Calculated properties

Nb₄VCo₃N (space group R-3m) | PBEsol | unit cell volume (hexagonal axes, 81 atoms) 1052 Å³
ScAlPAs (space group Cm) | PBEsol | unit cell volume 318.2 Å³ | number of atoms in the cell 16 | volume per atom 19.89 Å³
TaWSe₂S₂ (space group P3m1) | PBE+D3(BJ) | cell volume V 116.0 Å³ | number of atoms in the cell 6 | volume per atom 19.34 Å³
GaAlTe2 (space group P-6m2) | vdW-DF-C09 | unit cell volume 242.7 Å³ | number of formula units Z 2 | volume per atom 30.34 Å³
NbSiO₄ (space group I4₁md) | r2SCAN | unit cell volume 233.7 Å³ | number of atoms in the cell 24 | volume per atom 9.736 Å³
ZnAl (space group R-3m) | r2SCAN | volume of the conventional unit cell (hexagonal axes) 182.9 Å³ | number of formula units Z 6
Ca₂NCl (space group R-3m) | vdW-DF2 | cell volume (hexagonal axes) 240.9 Å³ | number of formula units Z 3
HfNbMn₂ (space group P4/mmm) | PBEsol | unit cell volume 57.75 Å³ | number of formula units Z 1
ScAl₂N₃ (space group Amm2) | HSE06 | unit cell volume (24 atoms) 263.8 Å³
SrBaHf2O6 (space group P4/mmm) | MS2 | unit-cell volume 140.7 Å³ | number of atoms in the cell 10 | volume per atom 14.07 Å³
Sr3HfTiO7 (space group I4mm) | PBE | cell volume V 340.0 Å³ | number of atoms in the cell 24 | volume per atom 14.17 Å³
Cd₂ZnTe₃ (space group Cc) | HSE06 | conventional cell volume (Z = 4) 793.9 Å³ | volume per atom 33.08 Å³
Sn (space group Pmmn) | PBE | cell volume V 55.63 Å³ | number of atoms in the cell 2
LiAg₃Au₃ (space group Cmmm) | r2SCAN | volume of the unit cell 469.8 Å³ | number of formula units Z 4 | volume per atom 16.78 Å³
Fe₅SiC₂ (space group Fmm2) | PBE | unit cell volume (64 atoms) 595.2 Å³ | volume per atom 9.300 Å³
CsRbF₂ (space group P4/mmm) | r2SCAN | unit-cell volume 87.04 Å³ | number of formula units Z 1 | volume per atom 21.76 Å³
Ag₂AuIn (space group P3m1) | PET-OMAD-S (machine-learned potential) | unit cell volume (Z = 1) 72.64 Å³ | volume per atom 18.16 Å³
BaCaMg₄Bi₄ (space group Cmmm) | BEEF-vdW | unit cell volume 646.3 Å³ | number of formula units Z 2
TiNbAs₂Cl₂ (space group P2/m) | PBEsol | volume of the conventional unit cell (Z = 1) 113.5 Å³ | volume per atom 18.92 Å³
ZnSiO3 (space group Pmn21) | SevenNet-l3i5 (machine-learned potential) | volume of the unit cell (10 atoms) 142.0 Å³ | volume per atom 14.20 Å³
FeNiZn₂ (space group P4/mmm) | HSE06 | unit cell volume (4 atoms) 50.98 Å³
HfZrTa₂N₂ (space group Imma) | BEEF-vdW | cell volume V 347.1 Å³ | number of formula units Z 4
LaSnP2 (space group P4/mmm) | r2SCAN | conventional cell volume (Z = 1) 102.0 Å³
NaCu2Si2 (space group I4/mmm) | r2SCAN | conventional cell volume 157.2 Å³ | number of atoms in the cell 10 | volume per atom 15.72 Å³